Simulation summary

* In8P7N (space group P3m1): r²SCAN unit cell volume (16 atoms) 387.6 Å³